| Compound | Symmetry | Theory | Result |
|---|---|---|---|
| B3 Co4 Ni3 Pr2 | P6/mmm | GGA-PBE | conventional cell volume (24 atoms) 294.7 Å³ |
| Al3 Co1 Nb1 Ti1 | Amm2 | GGA-PBE | conventional cell volume 181.7 Å³; number of formula units Z 2 |
| K1 La1 S1 Te1 | R3m | r²SCAN | conventional cell volume (hexagonal axes) 406.0 Å³; number of atoms in the cell 12; volume per atom 33.83 Å³ |
| Ce1 Cs1 Ni1 S3 | Cmcm | r²SCAN+rVV10 | conventional cell volume (Z = 4) 630.0 Å³ |
| Al2 In1 P2 Sb1 | I-4m2 | PET-OMAD-S (machine-learned potential) | conventional cell volume 296.7 Å³; number of atoms in the cell 12 |
| Ba2 F1 N1 | R-3m | r²SCAN+rVV10 | conventional cell volume (hexagonal axes) 270.5 Å³; number of atoms in the cell 12; volume per atom 22.54 Å³ |
| Al4 Ba2 Eu2 Ga3 In1 | I4mm | GGA-PBEsol | conventional cell volume 617.0 Å³; number of formula units Z 2 |
| Ga1 O3 Y1 | P6_3/mmc | MACE-MPA-0 (machine-learned potential) | conventional cell volume 127.8 Å³; number of formula units Z 2 |
| La3 O6 Sc1 | P2_1/c | HSE | conventional cell volume 303.6 Å³; number of formula units Z 2; volume per atom 15.18 Å³ |
| Ag3 K3 Sb2 | R-3m | r²SCAN | conventional cell volume (hexagonal axes) 745.4 Å³; number of formula units Z 3; volume per atom 31.06 Å³ |
| F4 O4 Zr3 | P-43m | r²SCAN | conventional cell volume (Z = 1) 128.0 Å³; volume per atom 11.64 Å³ |
| Al1 In1 La2 | Imm2 | r²SCAN | conventional cell volume 229.4 Å³; number of formula units Z 2 |
| Ge3 Si2 Zr1 | P3m1 | LAK | conventional cell volume 297.9 Å³; number of formula units Z 2 |
| Cu2CrO4 | Fd-3m | r²SCAN+U | conventional cell volume (Z = 8) 561.7 Å³ |
| F5 Mn2 | C2/c | r²SCAN | conventional cell volume 368.8 Å³; number of atoms in the cell 28; volume per atom 13.17 Å³ |
| Ba4 O12 Ti1 Zr3 | P4/mmm | rigid-ion Morse (force field) | conventional cell volume 286.4 Å³; number of atoms in the cell 20 |